Formula  Space group  Functional  Result
C40 TiSi$_{2}$  No. 180  optB88-vdW  unit-cell volume 129.3 Å³; number of formula units Z 3
TaNbSb2  Imm2  PET-MAD-S 1.6 (machine-learned potential)  unit-cell volume (8 atoms) 171.3 Å³
cubic TiMo$_{15}$  No. 221  PET-OMAD-S (machine-learned potential)  unit-cell volume (Z = 1) 244.9 Å³
orthorhombic GeSc$_{2}$SeTe$_{3}$  No. 44  PBEsol  unit-cell volume 373.7 Å³; number of atoms in the cell 14
tetragonal Ac$_{2}$SnTe  No. 123  r2SCAN  unit-cell volume (Z = 1) 156.6 Å³
Co2PdPtGe2  Amm2  PBEsol  unit-cell volume (Z = 2) 159.4 Å³
trigonal MgCu$_{2}$S$_{2}$Se  No. 156  SevenNet-0 (machine-learned potential)  unit-cell volume 122.8 Å³; number of atoms in the cell 6
wurtzite BAs  No. 186  LAK  unit-cell volume 56.29 Å³; number of atoms in the cell 4